Calculated properties

Crystal & Symmetry & Case & Theory & Remark & Result \\
\hline
Cu2HgSnTe2S2 & Fmm2 & - & r2SCAN+rVV10 & - & solar absorptance at zero transmittance 67 %; T$_{vis}$ of a 10 nm film 49 %; bandwidth of hyperbolic dispersion 0.00 eV; interband ε$_2$ averaged over 800–2500 nm 6.0 \\
CsSbO$_2$ & C2/c & - & AFQMC on cohesion (with the RPA's size correction) & - & auxiliary-field QMC cohesive energy E$_{coh}$ 3.90 eV/atom; correlation share of E$_{coh}$ 53 % \\
CoLa$_2$O$_5$ & P1 & - & r2SCAN+U shifted to the HSE06 gap & - & RI at 589 nm (vibration direction 19° from a) 2.53; real part of the refractive index at 589 nm with the electric field 18° off the b axis 2.54; refractive index (589 nm, 11° from c) 2.73 \\
LiNaFr$_2$Te$_2$ & P-4m2 & - & DFT (PBEsol) & - & bulk elastic modulus 17 GPa \\
Hg$_2$BeTe$_3$ & Cmc2$_1$ & - & DFT-LDA & - & atomic volume 28.5 A^3/atom \\
B19 WIr & Pmma & - & r2SCAN meta-GGA & - & density of states at the Fermi level with spin-orbit coupling 0.58 per eV per atom; spin-orbit-corrected cohesive energy E$_{coh}$ 7.29 eV/atom \\
Tm$_3$B$_5$O$_{12}$ & Pmna & boron interstitial (B$_\text{i}$) & r2SCAN with HSE06 band edges & further charges may be stable & unpaired-spin count for q = +3 0.00; unpaired-spin count for q = +2 1; unpaired-spin count for q = +1 0.00; unpaired-spin count for q = -1 0.00; unpaired-spin count for q = -3 0.00 \\
Ti & P6/mmm & -2.4% uniaxial strain along [1-100] & AM05 & - & mean magnitude of the group velocity on the Fermi surface 2.253 10⁵ m/s \\
GaRh$_6$Mo & P4/mmm & - & r2SCAN meta-GGA & - & shear modulus G 137 GPa; Young modulus 350 GPa; Poisson's coefficient ν 0.28; mass density 11.7 g/cm³; K 265 GPa; Ranganathan–Ostoja-Starzewski anisotropy index 0.73 \\
Co$_3$Fe$_2$B$_2$ & I4$_1$/amd & - & r2SCAN meta-GGA & the magnetic order is undecided & magnetic moment per atom 1.48 μB/atom \\
hexagonal MoTe$_2$ (0001)/Na$_2$PtO$_2$ (011) heterojunction & - & - & r2SCAN+rVV10 with HSE06 band edges & - & VBM of MoTe$_2$ relative to Na$_2$PtO$_2$ -0.179 eV; CBM of MoTe$_2$ relative to Na$_2$PtO$_2$ -2.16 eV \\
InNi$_7$As$_2$ & I4/mmm & - & r2SCAN meta-GGA & - & mass density 8.66 g/cm³; energy relative to competing phases 23 meV atom⁻¹; E$_{coh}$ per atom 4.24 eV/atom; D(E$_F$) 0.53 per eV per atom \\